P-6m2 WC(10-10) on P42/mnm GeO2(100)
functional: r2SCAN+rVV10
remark: this method failed a lab check: work of separation
work of separation W_sep: 1.33 J/m2

Bi1 O1 P1 Sr4 in I4mm
functional: r2SCAN
atomic volume: 29 A^3/atom

O1 Rh1 Se1 in Pnma
functional: r2SCAN+rVV10
enthalpy of formation: -0.7 eV/atom

Ni1 Sc3 Zn2 in Cmmm
functional: r2SCAN
remark: metallic, and in good metals electrons carry most of the heat
Pugh's ductility index (B/G): 2.00
longitudinal sound velocity: 5.44 km s⁻¹
vt: 2.98 km s⁻¹
Debye-averaged speed of sound: 3.33 km s⁻¹
ΘD: 382 K
κph,min: 0.94 W/mK

Ga1 Mg1 O4 Sc1 in Imma, N_O, site multiplicity 8, Wyckoff letter i, coordinates 0.24, 0.25, 0.0
functional: r2SCAN with HSE06 band edges
unpaired electron count at charge +1: 2
unpaired electron count at charge 0: 1
unpaired electron count at charge -1: 0.00

nickel(II) formate dihydrate (C₂H₆NiO₆) in P2₁/c
functional: r2SCAN+U+rVV10
effective mass mn* for electrons 19° away from [101̄]: 35 m_e
effective mass of electrons along the crystallographic b axis: 39 m_e

scheelite-type yttrium vanadate in I4₁/a, (101) slab, terminated by Y over O
functional: r2SCAN
γ_surf: 1.1 J/m2

Bi1 Mg1 O3 in R3̄, (101̄0) biaxial strain, ε = -1%
functional: BEEF-vdW
calculated energy band gap: 0.8 eV

Co1 Ga2 Rh4 Zn1 in P4/mmm
functional: r2SCAN
4s orbital population per Ga atom (occupied states): 1.2
centre of gravity of the occupied Ga 4s states with respect to the Fermi energy: -7.46 eV
4p orbital population per Ga atom (occupied states): 2.3
centre of gravity of the occupied Ga 4p states with respect to the Fermi energy: -4.05 eV

Ca3 Pd1 in Cmcm
functional: r2SCAN
modulus of elasticity in shear: 13.3 GPa
elastic modulus: 34.2 GPa
Poisson ratio: 0.28
calculated density: 2.97 g/cm3
bulk modulus (K): 25.5 GPa
A^U: 0.42

Bi3 Eu5 in P6₃/mcm
functional: r2SCAN+rVV10
worst-axis ρ0λ: 338 ×10⁻¹⁶ Ω m²
spin polarization of the current: 89 %

Bi4 O11 V2 in P1
functional: r2SCAN
conduction-band effective mass 24° off the bc-plane normal: 3.3 m_e
me* at 12° from c: 6.6 m_e
electron effective mass m* along a direction tilted 4° from the reciprocal axis b*: 9.5 m_e

Pmc21 InGaN2(110) [wurtzite (10-10)] on Pmc21 AlInN2(110) [wurtzite (10-10)], fit 2
functional: r2SCAN+rVV10 with HSE06 band edges
valence band lineup (film measured from the substrate): 0.366 eV
conduction band lineup (film measured from the substrate): -0.555 eV

A15 Mo3Sn in Pm-3n
functional: r2SCAN
ε″ (interband, 0.5 eV): 62
ε″ (interband, 0.75 eV): 43
ε″ (interband, 1 eV): 26
ε″ (interband, 1.25 eV): 22
ε″ (interband, 1.5 eV): 29
ε″ (interband, 2 eV): 33

Cu1 Mg2 O6 W1 in P2₁/c
functional: r2SCAN
elastic stiffness constant C11: 262 GPa
elastic stiffness constant C12: 131 GPa
elastic stiffness constant C13: 68.4 GPa
elastic stiffness constant C22: 342 GPa
elastic stiffness constant C23: 103 GPa
elastic stiffness constant C33: 121 GPa

Mo4 Pd1 V5 in P4/mmm
functional: r2SCAN
Pd magnetic moment: 0.11 μ_B

Al5 Ru6 W1 in Cmmm
functional: r2SCAN
N_5d(EF) of W in states/(eV·W atom): 0.23
N_4d(EF) of Ru in states/(eV·Ru atom): 0.83
N_3p(EF) of Al in states/(eV·Al atom): 0.13

Ir1 Ru1 Sc4 in P4/mmm
functional: r2SCAN
Ir magnetic moment: 0.11 μ_B

Mg1 Sn1 Yb1 in P6̄2m
functional: r2SCAN+SOC
remark: The undoped crystal's own electrons and holes change the coefficient by 10 μV/K or more up to 10²¹ per cm³ at 300 K, up to 10²¹ at 600 K and up to 10²¹ at 900 K, and the second set's often at heavier doping and lower temperature too. Those values, of which some even have their sign reversed, hang on the overlap, and on giving electrons and holes the same relaxation time. r2SCAN can close a real gap; The holes are so heavy that they may hop rather than move in bands, which the calculation assumes
intrinsic conductivity per unit relaxation time (σ/τ) at T = 300 K: 24 ×10¹⁸ per Ω m s
intrinsic conductivity per unit relaxation time (σ/τ) at T = 600 K: 67 ×10¹⁸ per Ω m s
intrinsic conductivity per unit relaxation time (σ/τ) at T = 900 K: 99 ×10¹⁸ per Ω m s

Cu1 Ni2 Ta1 in I4/mmm
functional: r2SCAN
enthalpy of formation: -0.2 eV/atom

Co2 Se3 Te1 in C2/m
functional: r2SCAN+rVV10
optical dielectric constant (real part, 633 nm): 2.3
ε2 at 633 nm: 17

Au1 Lu1 O2 in R3̄m
functional: r2SCANh
enthalpy of formation: -2.4 eV/atom

Ge7 Ni16 Sc6 in Fm3̄m
functional: r2SCAN
3d orbital population per Sc atom (occupied states): 1.9
centre of gravity of the occupied Sc 3d states with respect to the Fermi energy: -2.21 eV
3d orbital population per Ni atom (occupied states): 8.9
centre of gravity of the occupied Ni 3d states with respect to the Fermi energy: -2.10 eV
4s orbital population per Ge atom (occupied states): 1.4
centre of gravity of the occupied Ge 4s states with respect to the Fermi energy: -9.98 eV

hexagonal La2O2S in P-3m1
functional: r2SCAN
mean polar LO phonon energy: 55 meV

Ga2 Mg1 Pt9 in P4/mmm
functional: r2SCAN
optical dielectric constant (real part, 633 nm): 12
ε2 at 633 nm: 34

copper tantalum telluride (Cu₃TaTe₄) in P4̄3m
functional: r2SCAN
RMS displacement per Cartesian direction of Cu atoms at 0 K: 4.9 pm
RMS displacement per Cartesian direction of Cu atoms at 300 K: 11.6 pm
RMS displacement per Cartesian direction of Te atoms at 0 K: 3.8 pm
RMS displacement per Cartesian direction of Te atoms at 300 K: 10.1 pm
RMS displacement per Cartesian direction of Ta atoms at 0 K: 3.1 pm
RMS displacement per Cartesian direction of Ta atoms at 300 K: 8.4 pm

Ni1 P3 Si2 in Imm2, +1.5% axial strain in the [001] direction
functional: r2SCAN
electronic density of states near the Fermi level (within about 0.2 eV): 0.203 states/eV per atom
ΔE vs. the undeformed cell: 1.585 meV/atom
tension-positive uniaxial stress: 2.101 GPa

Y6MoO12 in R-3, Nb on Mo's site
functional: HSE06
transition level ε(+/-) measured from the VBM: 0.87 eV
transition level ε(+/-) measured down from the CBM: 2.98 eV

Mn2PtAu4 in C2/m
functional: r2SCAN
atomic volume: 16 A^3/atom

As4 Cs2 Si1 Zn3 in C222
functional: r2SCAN+rVV10
mean Bader atomic volume of cesium: 34.9 Å³
mean Bader atomic volume of zinc: 14.8 Å³
mean Bader atomic volume of silicon: 13.7 Å³
mean Bader atomic volume of arsenic: 30.9 Å³

Ba2NbN3 in C2/c
functional: r2SCAN
K0: 67 GPa

Cd1 Hg1 S2 in Pmn2₁
functional: r2SCAN and r2SCAN+rVV10
high-frequency dielectric constant: 7.10
ε_ion: 6.28
optical index n: 2.66
optical anisotropy Δn: 0.046
below-gap reflectance: 0.206
optical polarizability: 16.2 Å³ per formula unit